Computed values

compound & symmetry & method & remark & result \\
\hline
orthorhombic La4O2NTe2F & C222 & r2SCAN & - & unit cell volume 457.0 Å³; number of atoms in the cell 20; volume per atom 22.85 Å³ \\
trigonal Cs2BiTe2I & P-3m1 & r2SCAN+rVV10 & - & unit cell volume 265.5 Å³; number of formula units Z 1 \\
BiYO2Te & I4mm & LDA & - & unit cell volume (10 atoms) 186.5 Å³ \\
orthorhombic WMoGeSi & Pmm2 & r2SCAN+SOC & - & conventional cell volume 61.34 Å³; number of atoms in the cell 4; volume per atom 15.33 Å³ \\
trigonal Cs2Pd9Pt4Rh2Te30 & P-31m & r2SCAN+rVV10 & - & unit cell volume 1246 Å³; number of formula units Z 1 \\
rhombohedral Ba3AlSnF5 & R3m & r2SCAN & - & unit cell volume (hexagonal axes) 657.0 Å³; number of atoms in the cell 30 \\
orthorhombic MgLaCuZn & Imm2 & HSE06 & - & volume of the conventional unit cell 172.5 Å³; number of atoms in the cell 8 \\
Ta4Pd & I4/m & PET-OMat-S (machine-learned potential) & - & unit cell volume (Z = 2) 176.7 Å³; volume per atom 17.67 Å³ \\
tetragonal SrTiN2 & P4/nmm & r2SCAN+rVV10 & - & conventional cell volume 115.0 Å³; number of formula units Z 2; volume per atom 14.37 Å³ \\
G-phase MnAl12 & - & r2SCAN & - & volume of the unit cell (Z = 2) 407.4 Å³ \\
monoclinic WGeSi & C2/m & PBEsol & - & unit cell volume 340.1 Å³; number of atoms in the cell 24 \\
hexagonal sodium auride (NaAu) & P63/mmc & r2SCAN & - & cell volume (Z = 2) 101.6 Å³; volume per atom 25.40 Å³ \\
monoclinic GaAl3PSb2As & Pm & PBEsol & - & volume of the unit cell 200.7 Å³; number of atoms in the cell 8 \\
rhombohedral Ba2LaPd9 & R-3m & r2SCAN & - & unit cell volume (hexagonal axes, 36 atoms) 717.5 Å³ \\
triclinic MnTiV4O14 & P-1 & r2SCAN+U & - & unit cell volume 318.6 Å³; number of formula units Z 1 \\
hexagonal MoZr3Nb2N6 & P-6m2 & PET-MAD-S 1.6 (machine-learned potential) & - & cell volume 133.8 Å³; number of formula units Z 1; volume per atom 11.15 Å³ \\
AgCo3Al4 & P4/mmm & MS-B86bl & - & cell volume V (8 atoms) 100.7 Å³ \\
trigonal InGaSeTe & P3m1 & PBE+D3(BJ) & - & unit cell volume 470.7 Å³; number of atoms in the cell 16 \\
Mo2MnB4 & Immm & r2SCAN & - & cell volume V (Z = 2) 131.9 Å³; volume per atom 9.420 Å³ \\
B1 indium mononitride & - & r2SCAN & - & unit cell volume (8 atoms) 101.3 Å³; volume per atom 12.67 Å³ \\
orthorhombic rubidium iodate (RbIO3) & Pmn21 & r2SCAN & - & volume of the unit cell 187.1 Å³; number of atoms in the cell 10 \\
Ga2NSb & P3m1 & PBEsol & - & unit-cell volume (8 atoms) 143.9 Å³ \\
tetragonal Li2Zn2AsP & P-4m2 & PET-OMat-S (machine-learned potential) & - & volume of the unit cell 100.9 Å³; number of formula units Z 1 \\
cubic Ba2LaFeO6 & Fm-3m & PBEsol & not the ground state & unit-cell volume 577.9 Å³; number of atoms in the cell 40 \\
hexagonal Y3Pd3Ag2 & P63/mcm & PBEsol & - & unit cell volume (Z = 2) 331.0 Å³; volume per atom 20.69 Å³ \\
monoclinic bismuth orthoniobate (BiNbO4) & C2/c & r2SCAN & - & unit-cell volume (24 atoms) 316.1 Å³ \\
rhombohedral Pb2SeTe & R-3m & LDA & - & unit cell volume (hexagonal axes) 353.6 Å³; number of formula units Z 3 \\
orthorhombic dirubidium selenate (Rb2SeO4) & Pnma & r2SCAN & - & unit cell volume (28 atoms) 530.3 Å³ \\
tetragonal PtAg2Cu4 & I4/mmm & MACE-MPA-0 (machine-learned potential) & - & volume of the conventional unit cell 221.1 Å³; number of atoms in the cell 14 \\
monoclinic ZrSe2I2 & C2/m & rVV10 & - & unit cell volume 657.9 Å³; number of formula units Z 4 \\
CaTi2Ir3 & P4/mmm & HSE06 & - & unit-cell volume (Z = 1) 98.74 Å³ \\
trigonal Sr3Ca3Zn4Ga2 & P3m1 & PBEsol & - & unit cell volume 309.6 Å³; number of atoms in the cell 12 \\